Simulation summary

Fe4Ta2O9 (P-1)
functional: r2SCAN meta-GGA
volume of the unit cell (Z = 2): 332.1 Å³
volume per atom: 11.07 Å³

VMoSe3Te (#44)
functional: r²SCAN+D3(BJ)
volume of the unit cell: 522.8 Å³
number of atoms in the cell: 24